crystal & theory & remark & result \\
\hline
P-6m2 WC(10-11) on Fm-3m Cu(111), fit 3 & r2SCAN+rVV10 & - & work of separation 3.54 J/m²; shortest distance across 2.15 Å; contact potential -0.761 eV \\
CaSe(100) deposited on SiSe$_2$(010) & r2SCAN+rVV10 & - & work of separation 0.356 J/m²; shortest distance across 3.13 Å; interface dipole 0.305 eV \\
Ta$_3$N$_5$(110) deposited on CoAl$_2$O$_4$(111) & r2SCAN+rVV10 & - & work of separation 1.50 J/m²; shortest distance across 1.90 Å; interface dipole -1.19 eV \\
CaPtO$_3$(010) deposited on WS$_2$(0001) & r2SCAN+rVV10 & - & work of separation 0.637 J/m²; shortest distance across 2.81 Å; interface dipole -2.57 eV \\
Fm-3m Rh(100) on I41/a AgTcO4(001) & r2SCAN+rVV10 & this method failed a lab check: work of separation & work of separation 1.58 J/m² \\
ZnTe(110) deposited on PdSe$_2$(001) & r2SCAN+rVV10 & - & work of separation 0.23 J/m²; shortest distance across 3.41 Å; interface dipole -0.14 eV \\
Zr$_2$N$_2$S(0001) deposited on BaHCl(001) & r2SCAN+rVV10 & - & work of separation 0.41 J/m²; shortest distance across 2.78 Å; interface dipole 0.34 eV \\
Mo$_2$C(111) deposited on InBi(001) & r2SCAN+rVV10 & - & work of separation 2.20 J/m²; shortest distance across 2.78 Å; contact potential -0.25 eV \\
TaTe$_2$(20$\bar{1}$) deposited on LaNbO$_4$(22$\bar{1}$) & r2SCAN+rVV10 & this method failed a lab check: work of separation & work of separation 0.418 J/m² \\
SiTe$_2$(01$\bar{1}$1) deposited on SnF$_4$(001) & r2SCAN+rVV10 & this method failed a lab check: work of separation & work of separation 0.22 J/m² \\
P4/mmm TiAlN2(001) [rock salt (100)] on F-43m AlSb(100) & r2SCAN+rVV10 & this method failed a lab check: work of separation & work of separation 1.36 J/m² \\
AlB2-type YSi$_2$(10$\bar{1}$0) deposited on Bi$_2$TeO$_6$(111) & r2SCAN+rVV10 & this method failed a lab check: work of separation & work of separation 2.30 J/m² \\
I4/mcm W5Si3(110) on R-3c Ni3C(01-12) & r2SCAN+rVV10 & - & work of separation 4.78 J/m²; shortest distance across 2.18 Å; contact potential 0.0576 eV \\
SrN$_2$O$_6$(110) deposited on Li$_3$Sb(110) & r2SCAN+rVV10 & - & work of separation 0.58 J/m²; shortest distance across 2.00 Å; interface dipole -0.44 eV \\
RuO$_2$(100) deposited on CeO$_2$(110) & r2SCAN+rVV10 & this method failed a lab check: work of separation & work of separation 0.983 J/m² \\
F-43m CdSe(100) on I-42m Cu2ZnSiTe4(001) & r2SCAN+rVV10 & - & work of separation 0.96 J/m²; shortest distance across 2.39 Å; interface dipole 0.48 eV \\